Calculated properties

At the HSE06 level, Cd$_{2}$Pb$_{4}$S$_{3}$Se$_{3}$ in C2/m shows a shortest distance from Pb to its first shell of neighbours of 2.902 Å and a longest distance from Pb to its first shell of neighbours of 3.118 Å.